First-principles data

monoclinic (H3O)Al(H5O2)F5·2H2O (space group Pc, No. 7); r2SCAN+rVV10 and r2SCAN (remark: signs depend on the cell's orientation); piezoelectric tensor component e31: -0.01 C/m²; piezoelectric tensor component e32: 0.03 C/m²; piezoelectric tensor component e33: 0.35 C/m²; piezoelectric tensor component e35: -0.03 C/m²
monoclinic C5H6BrNO4S (space group P2_1/c, No. 14); r2SCAN+rVV10; formation energy per atom: -0.26 eV per atom
rhombohedral ScRh4Ga3 (space group R-3m, No. 166); vdW-DF3-opt1; formation energy per atom: -0.85 eV per atom
ErAs on CdSe(10-10); r2SCAN with HSE06 band edges (remark: this method failed a lab check: a barrier's change between two contacts on one III–V crystal; this method failed a lab check: a barrier's change between two nitrides or other such compounds on Si or Ge; 4f levels left out); n-type SBH: -0.390 eV; p-type SBH: 1.80 eV